Calculated properties

When As2Au3Cs3 in R-3m is calculated with r2SCAN+rVV10, the atomic volume is 32.3 Å^3/atom.

We ran r2SCAN with spin–orbit coupling on AcBiCd2O6 in R3 and found that its spin-orbit-induced spin splitting in the valence band is 50 meV, its magnitude of the conduction-band spin splitting is 0.00 meV and its SOC-induced spin-splitting parameter α (conduction band) is 0.09 eV Å.